First-principles data

1. ReTc2N (P-6m2, #187): r2SCAN meta-GGA N(EF) with SOC 0.45 per eV per atom
2. V3Cu2 (I4/mmm): SevenNet-l3i5 (machine-learned potential) (remark: doubtful: it relaxed to a cell whose proportions differ from the given one's by over 8%) min. optical phonon freq. at Γ (imag. as negative) 114.8 cm-1
3. CuTi2MoO6 (R3, #146): r2SCAN+U max. atomic moment 1.74 Bohr magnetons, saturation magnetisation μ_0M_s 0.00 T, energy of the lowest non-ferromagnetic order relative to the ferromagnetic state -4 meV per magnetic atom
4. Sc3TiCo4 (P4/mmm, #123): r2SCAN meta-GGA relative change in magnetic moment per unit volumetric strain, (dM/M)/(dV/V) 1.97, bulk modulus (K) 114 GPa
5. Sb3Al5PAs7 (Pm): r2SCAN meta-GGA reflectivity at 589 nm 40.63 %, refractive index at 589 nm 3.837, optical constant k at λ = 589 nm 1.567, refractive index at 193 nm 1.252, optical constant k at λ = 193 nm 2.381
6. Sr3Hg2 (P4/mbm): r2SCAN meta-GGA average net Bader charge per Sr atom 1.13 e, average net Bader charge per Hg atom -1.69 e
7. RbHo(SeO4)2 (P-3, #147): r2SCAN shifted to the HSE06 gap real part of the refractive index at 589 nm with the electric field perpendicular to c 1.63, refractive index at 589 nm for light polarized along c 1.65
8. C18H14O2Se2 (P-1, #2), pressure: 1 GPa: r2SCAN+D3(BJ) largest Se–ligand distance in the first coordination shell 1.875 Å, volume change -6.792 %
9. Ag2AuF (P4/mmm): r2SCAN meta-GGA EFG Vzz (Ag) -2.66 ×10²¹ V/m², (Vxx − Vyy)/Vzz at the Ag site 0.00, EFG Vzz (F) 1.09 ×10²¹ V/m², (Vxx − Vyy)/Vzz at the F site 0.00
10. TmMoO4F (C2/m, #12), Mo-on-Tm antisite defect (Mo_{Tm}), at the defect's most favorable μ limit: r2SCAN with HSE06 band edges (remark: further charges may be stable) ΔHf (EF = E_VBM + Eg/2) 1.22 eV
11. MgRuCuGa (Pmmm): r2SCAN meta-GGA reflectance (λ = 450 nm) 40 %, reflectance (λ = 550 nm) 39 %, reflectance (λ = 633 nm) 48 %, reflectance (λ = 650 nm) 50 %
12. Rb3BaPu2O9 (Cm, #8): r2SCAN+U total spin moment (SOC included) 0.92 μB per formula unit
13. Ba2GaBiO6 (Fm-3m, #225): MACE-MPA-0+D3(BJ) (machine-learned potential) (remark: without LO-TO splitting) maximum zone-center phonon frequency (no LO-TO splitting) 642 cm-1
14. BaGa2B2O7 (R32, #155): HSE06 hybrid DFT lattice parameter a 5.032 Å, cell length c 25.72 Å, calculated density 3.625 g/cc, mean nearest-neighbour distance 1.576 Å
15. Ag2AuSnTe4 (I-42m, #121): r2SCAN+rVV10 ρλ product along the least favorable axis 31.6 ×10⁻¹⁶ Ω m²
16. ScB4 (P4/mbm, #127): r2SCAN meta-GGA incompressibility 183 GPa
17. Mg4Fe9Cu2Cd3Al10 (Pmmm, #47): r2SCAN+rVV10 max. atomic moment 2.15 Bohr magnetons, saturation magnetisation μ_0M_s 0.00 T, magnitude of the spin polarization at the Fermi level 0.00 %, energy of the lowest non-ferromagnetic order relative to the ferromagnetic state -50 meV per magnetic atom
18. BaInIrO6 (P312, #149): r2SCAN meta-GGA formation energy -1.50 eV atom⁻¹
19. cubic calcium metasilicate perovskite (Pm-3m, #221), -1% [001] uniaxial strain: rigid-ion Morse (force field) min. optical phonon freq. at Γ (imag. as negative) 239.3 cm-1
20. marcasite LiO2 (Pnnm), (001) surface, ending in half a plane of LiO2 over LiO2: r2SCAN meta-GGA direction-averaged surface stress (tensile positive) 0.3 N/m
21. Mo2FePt (Pmmm, #47): r2SCAN meta-GGA net magnetization 0.00 μ_B/atom
22. Sc3IrO (R-3c), (10-10) surface, 3.5 Å film: r2SCAN meta-GGA calculated energy gap 0.00 eV
23. Tl2Cu3(AsF6)F6 (R-3m, #166): HSE06 hybrid DFT calculated band gap in one spin channel 4.37 eV
24. ordered Cd0.5Zn0.5S (Pmn2_1, #31): r2SCAN+rVV10 net magnetization 0.00 μ_B/atom
25. IrGa2O6 (Pnnm, #58): DFT (PBEsol) min. optical phonon freq. at Γ (imag. as negative) 97.10 cm-1
26. Cu4HfS4 (I-42m, #121), p-type conduction: HSE06+SOC thermopower at 300 K for a doping level of 1e+18 cm⁻³ 684 uV/K, thermopower at 300 K for a doping level of 1e+19 cm⁻³ 488 uV/K, thermopower at 300 K for a doping level of 1e+20 cm⁻³ 306 uV/K, thermopower at 300 K for a doping level of 1e+21 cm⁻³ 162 uV/K
27. SmPS (Pnma, #62), 600 K: r2SCAN meta-GGA phonon frequency at which cumulative κ_lat reaches 50% of the total 65 cm-1, phonon frequency at which cumulative κ_lat reaches 90% of the total 145 cm-1
28. BaMg3O4 (Pm-3m, #221): HSE06 hybrid DFT average volume per atom 13.5 Å^3/atom
29. ordered Cs0.9375Na0.0625Au (Fm-3m, #225): r2SCAN meta-GGA formation energy -0.35 eV atom⁻¹
30. BaHfF6 (Cmme), holes: r2SCAN+SOC thermopower at 900 K for a doping level of 1e+18 cm⁻³ 858 uV/K, thermopower at 900 K for a doping level of 1e+19 cm⁻³ 659 uV/K, thermopower at 900 K for a doping level of 1e+20 cm⁻³ 461 uV/K, thermopower at 900 K for a doping level of 1e+21 cm⁻³ 266 uV/K
31. Ba3Sr6Zn (P-3m1): r2SCAN meta-GGA relative change in magnetic moment per unit volumetric strain, (dM/M)/(dV/V) 0.16, bulk modulus (K) 11.2 GPa
32. MgNiF6 (R-3, #148): r2SCAN+U effective hole mass parallel to the ab plane 8.0 m_e, mh* (∥ c) 7.2 m_e